MnPt4Pd3 (space group I4/mmm); PET-OMat-S (machine-learned potential); unit-cell volume 244.0 Å³; number of formula units Z 2; volume per atom 15.25 Å³
ZrCl2F (space group Cmcm); r²SCAN+D4; unit-cell volume 384.5 Å³; number of formula units Z 4
LuAlO3 (space group R-3c); revPBE+D3(BJ); unit-cell volume (hexagonal axes) 299.0 Å³; number of atoms in the cell 30; volume per atom 9.967 Å³
rhombohedral scandium gallium aluminum oxide ScGaAl2O6 (space group R3); SevenNet-l3i5 (machine-learned potential); unit-cell volume (hexagonal axes, 30 atoms) 295.3 Å³; volume per atom 9.842 Å³
trigonal ruthenium rhenium bromide RuReBr6 (space group P-31m); r²SCAN+rVV10; unit-cell volume (Z = 1) 218.0 Å³
GaAl2C (space group P63/mmc); DFT-r2SCAN; unit-cell volume 106.5 Å³; number of atoms in the cell 8
rhombohedral NbSBr (space group R3m); optB86b-vdW; unit-cell volume (hexagonal axes) 798.5 Å³; number of formula units Z 12
tetragonal lanthanum platinum gallium nitride LaPtGaN (space group P4/nmm); optB88-vdW; unit-cell volume 144.9 Å³; number of formula units Z 2